Computed values

| compound | symmetry | functional | result | lab value |
|---|---|---|---|---|
| TaO(AsO$_{4}$) | P4/n | r2SCAN meta-GGA | C$_{V}$,m at 50 K 18.2 J/(mol K); C$_{V}$,m at 100 K 51.8 J/(mol K); C$_{V}$,m at 200 K 98.7 J/(mol K); C$_{V}$,m at 298 K 124.6 J/(mol K); C$_{V}$,m at 600 K 156.8 J/(mol K); C$_{V}$,m at 1000 K 167.3 J/(mol K) | - |
| Y-Sc-Pt compound YSc$_{2}$Pt | Cmcm | r2SCAN meta-GGA | formation energy relative to the convex hull 44 meV per atom; cohesive energy E$_{c}$ 5.21 eV per atom; DOS at the Fermi level 1.32 per eV per atom; γ$_{bare}$ 12.44 mJ/(mol K²); D$_{calc}$ 6.50 g/cm3; E$_{form}$ (SOC) -0.751 eV per atom | - |
| Eu-Mg-Pd compound EuMgPd | Pnma | r2SCAN meta-GGA | formation energy relative to the convex hull 0.0 meV per atom; cohesive energy E$_{c}$ 3.26 eV per atom; DOS at the Fermi level 0.59 per eV per atom; γ$_{bare}$ 4.17 mJ/(mol K²); D$_{calc}$ 6.68 g/cm3 | - |
| strontium palladium silver antimonide SrPdAgSb$_{2}$ | I$\bar{4}$m2 | r²SCAN+rVV10 | formation energy relative to the convex hull 68 meV per atom; cohesive energy E$_{c}$ 3.66 eV per atom; DOS at the Fermi level 0.24 per eV per atom; γ$_{bare}$ 2.85 mJ/(mol K²); D$_{calc}$ 7.40 g/cm3; E$_{form}$ (SOC) -0.624 eV per atom | - |
| zinc beryllium telluride Zn$_{3}$BeTe$_{4}$ | P6$_{3}$mc | r²SCAN+rVV10, harmonic | upper-to-lower edge frequency ratio of the lowest phonon band gap (r2SCAN, 1 if no gap) 1.16; r2SCAN ZPE 30.5 meV per atom; vibrational contribution to the entropy at 298 K using the r²SCAN functional 296.0 J/(mol K) | - |
| niobium germanide Nb$_{5}$Ge$_{3}$ | P6$_{3}$/mcm | r2SCAN meta-GGA | formation energy relative to the convex hull 78 meV per atom; cohesive energy E$_{c}$ 5.95 eV per atom; DOS at the Fermi level 0.54 per eV per atom; γ$_{bare}$ 10.16 mJ/(mol K²); D$_{calc}$ 8.37 g/cm3 | Nb5Ge3 (W5Si3 type, I4/mcm): density 8.55 g/cm³ (X-ray density) |
| MgSiAs$_{2}$ | Pna2$_{1}$ | r²SCAN, quasi-harmonic to first order, at constant pressure, with the electrons' part, if any | constant-pressure heat capacity C$_{p}$ at 300 K computed with the r2SCAN functional 89.2 J/(mol K) | - |
| manganese titanium oxide Mn$_{2}$Ti$_{3}$O$_{8}$ | C2/m | r²SCAN+U | C$_{V}$,m at 50 K 30 J/(mol K); C$_{V}$,m at 100 K 92 J/(mol K); C$_{V}$,m at 200 K 192 J/(mol K); C$_{V}$,m at 298 K 246 J/(mol K); C$_{V}$,m at 600 K 300 J/(mol K); C$_{V}$,m at 1000 K 315 J/(mol K) | - |